According to DFT (r2SCAN), ZrPt₅Al (P4/mmm) has an energy above hull of 13 meV/atom, a cohesive energy of 6.40 eV/atom, a states at Fermi level of 0.27 per eV per atom, an unenhanced Sommerfeld coefficient of 4.41 mJ/(mol K²), a density of 15.97 g/cm³ and a formation energy with spin-orbit coupling of -0.972 eV/atom.
At the DFT (r2SCAN) level, CuGePSe (R3m) shows an energy above hull of 24 meV/atom, a cohesive energy of 3.62 eV/atom, a states at Fermi level of 0.12 per eV per atom, an unenhanced Sommerfeld coefficient of 1.12 mJ/(mol K²) and a density of 5.02 g/cm³.
At the DFT (r2SCAN) level, SrCaSn6 (P4/mmm) shows an energy above hull of 69 meV/atom, a cohesive energy of 3.29 eV/atom, a states at Fermi level of 0.24 per eV per atom, an unenhanced Sommerfeld coefficient of 4.64 mJ/(mol K²), a density of 6.33 g/cm³ and a formation energy with spin-orbit coupling of -0.362 eV/atom.
At the DFT (r2SCAN) level, V3Cr4Mn (P4/mmm) shows an energy above hull of 49 meV/atom, a cohesive energy of 3.91 eV/atom, a states at Fermi level of 0.66 per eV per atom, an unenhanced Sommerfeld coefficient of 12.40 mJ/(mol K²) and a density of 6.66 g/cm³.
According to DFT (r2SCAN), La₄Ni₂GaGe₄ (C2/m) has an energy above hull of 64 meV/atom, a cohesive energy of 4.73 eV/atom, a states at Fermi level of 0.50 per eV per atom, an unenhanced Sommerfeld coefficient of 12.9 mJ/(mol K²) and a density of 7.02 g/cm³.
According to DFT (r2SCAN), ScMgPt₂ (Fm-3m) has an energy above hull of 13 meV/atom, a cohesive energy of 5.40 eV/atom, a states at Fermi level of 0.48 per eV per atom, an unenhanced Sommerfeld coefficient of 4.52 mJ/(mol K²), a density of 11.45 g/cm³ and a formation energy with spin-orbit coupling of -1.093 eV/atom.
According to DFT (r2SCAN), NbFeCoIn (F-43m) has an energy above hull of 128 meV/atom, a cohesive energy of 4.59 eV/atom, a states at Fermi level of 0.42 per eV per atom, an unenhanced Sommerfeld coefficient of 3.96 mJ/(mol K²) and a density of 9.02 g/cm³.
According to DFT (r2SCAN), V₆NiRh₅ (Immm) has an energy above hull of 35 meV/atom, a cohesive energy of 5.36 eV/atom, a states at Fermi level of 0.75 per eV per atom, an unenhanced Sommerfeld coefficient of 21.2 mJ/(mol K²) and a density of 9.20 g/cm³.
According to DFT (r2SCAN), Ca₂AgAu₄Ge₃ (P-4m2) has an energy above hull of 68 meV/atom, a cohesive energy of 3.67 eV/atom, a states at Fermi level of 0.35 per eV per atom, an unenhanced Sommerfeld coefficient of 8.2 mJ/(mol K²), a density of 9.52 g/cm³ and a formation energy with spin-orbit coupling of -0.447 eV/atom.
According to r²SCAN+rVV10, Ba₆Sn₂NF (Fm-3m) has an energy above hull of 0.0 meV/atom, a cohesive energy of 3.95 eV/atom, a states at Fermi level of 0.02 per eV per atom, an unenhanced Sommerfeld coefficient of 0.5 mJ/(mol K²), a density of 5.48 g/cm³ and a formation energy with spin-orbit coupling of -1.351 eV/atom.
At the r²SCAN+rVV10 level, Y5Br8 (C2/m) shows an energy above hull of 54 meV/atom, a cohesive energy of 4.33 eV/atom, a states at Fermi level of 0.26 per eV per atom, an unenhanced Sommerfeld coefficient of 8.1 mJ/(mol K²) and a density of 4.41 g/cm³.
At the DFT (r2SCAN) level, Ti₆Ru₅Rh (Immm) shows an energy above hull of 3 meV/atom, a cohesive energy of 6.25 eV/atom, a states at Fermi level of 0.34 per eV per atom, an unenhanced Sommerfeld coefficient of 9.7 mJ/(mol K²) and a density of 8.59 g/cm³.
At the r²SCAN+rVV10 level, Ag₂TaBr₈ (P2/m) shows an energy above hull of 52 meV/atom, a cohesive energy of 3.10 eV/atom, a states at Fermi level of 0.14 per eV per atom, an unenhanced Sommerfeld coefficient of 3.6 mJ/(mol K²), a density of 5.40 g/cm³ and a formation energy with spin-orbit coupling of -0.687 eV/atom.
At the DFT (r2SCAN) level, Sr₂CuO₄ (I4/mmm) shows an energy above hull of 33 meV/atom, a cohesive energy of 4.71 eV/atom, a states at Fermi level of 0.18 per eV per atom, an unenhanced Sommerfeld coefficient of 2.87 mJ/(mol K²) and a density of 5.54 g/cm³.
According to DFT (r2SCAN), Pd5Ag (Pmmn) has an energy above hull of 17 meV/atom, a cohesive energy of 3.90 eV/atom, a states at Fermi level of 1.13 per eV per atom, an unenhanced Sommerfeld coefficient of 15.96 mJ/(mol K²) and a density of 11.57 g/cm³.
According to DFT (r2SCAN), Hf2AlBi3 (P-4m2) has an energy above hull of 77 meV/atom, a cohesive energy of 4.04 eV/atom, a states at Fermi level of 0.40 per eV per atom, an unenhanced Sommerfeld coefficient of 5.58 mJ/(mol K²), a density of 11.59 g/cm³ and a formation energy with spin-orbit coupling of -0.165 eV/atom.
According to DFT (r2SCAN), MoNiPt₆ (C2/m) has an energy above hull of 14 meV/atom, a cohesive energy of 5.75 eV/atom, a states at Fermi level of 0.81 per eV per atom, an unenhanced Sommerfeld coefficient of 15.20 mJ/(mol K²), a density of 18.62 g/cm³ and a formation energy with spin-orbit coupling of -0.193 eV/atom.
According to DFT (r2SCAN), CsK₂(CO₃)₂ (C2/m) has an energy above hull of 39 meV/atom, a cohesive energy of 4.87 eV/atom, a states at Fermi level of 0.64 per eV per atom, an unenhanced Sommerfeld coefficient of 16.5 mJ/(mol K²) and a density of 2.71 g/cm³.
At the DFT (r2SCAN) level, Nb₃W₂Mo₃ (Immm) shows an energy above hull of 0.0 meV/atom, a cohesive energy of 6.63 eV/atom, a states at Fermi level of 0.43 per eV per atom, an unenhanced Sommerfeld coefficient of 8.16 mJ/(mol K²), a density of 11.77 g/cm³ and a formation energy with spin-orbit coupling of -0.112 eV/atom.
At the DFT (r2SCAN) level, FeRuIr (Imm2) shows an energy above hull of 142 meV/atom, a cohesive energy of 6.02 eV/atom, a states at Fermi level of 0.97 per eV per atom, an unenhanced Sommerfeld coefficient of 6.87 mJ/(mol K²), a density of 14.54 g/cm³ and a formation energy with spin-orbit coupling of 0.002 eV/atom.
According to DFT (r2SCAN), Sc8CoSn2 (Immm) has an energy above hull of 64 meV/atom, a cohesive energy of 4.31 eV/atom, a states at Fermi level of 0.89 per eV per atom, an unenhanced Sommerfeld coefficient of 23.0 mJ/(mol K²), a density of 4.50 g/cm³ and a formation energy with spin-orbit coupling of -0.362 eV/atom.
At the DFT (r2SCAN) level, Y₄InN₃ (P6₃/mmc) shows an energy above hull of 31 meV/atom, a cohesive energy of 5.75 eV/atom, a states at Fermi level of 0.23 per eV per atom, an unenhanced Sommerfeld coefficient of 4.32 mJ/(mol K²) and a density of 5.95 g/cm³.
At the DFT (r2SCAN) level, CaLa₂Zn₉ (R-3m) shows an energy above hull of 77 meV/atom, a cohesive energy of 2.22 eV/atom, a states at Fermi level of 0.53 per eV per atom, an unenhanced Sommerfeld coefficient of 15.1 mJ/(mol K²) and a density of 6.54 g/cm³.
At the DFT (r2SCAN) level, WCoRu2 (P4/mmm) shows an energy above hull of 86 meV/atom, a cohesive energy of 6.27 eV/atom, a states at Fermi level of 0.76 per eV per atom, an unenhanced Sommerfeld coefficient of 7.20 mJ/(mol K²), a density of 13.9 g/cm³ and a formation energy with spin-orbit coupling of 0.057 eV/atom.